Computed values

Calculations on Rb₂MnMoN₄ (space group C2) with HSE06 yield a calculated direct band gap of 0.95 eV.
With r2SCAN+rVV10, we obtain for amorphous Ge34Se50Te16 (remark: a learned potential made the glass) a constant-volume specific heat (harmonic approximation, 500 K) of 0.289 J/(g K) and a constant-volume specific heat (harmonic approximation, 600 K) of 0.291 J/(g K).
With r2SCAN, we obtain for bonattite (CuSO₄·3H₂O) a site-projected magnetic moment of Cu of 0.74 μB.
With r2SCAN+rVV10, we obtain for LaY₂ScBi₄ (space group P2/m) an average volume per atom of 31.5 Å3/atom.